Computed values

When LiReO3 in R3c is calculated with r2SCAN meta-GGA, the ρλ along the worst axis is 25.9 ×10⁻¹⁶ Ω m².
When tetragonal Mo1 Nb4 Ru1 in #123 is calculated with r2SCAN meta-GGA, the ρλ along the worst axis is 18.3 ×10⁻¹⁶ Ω m².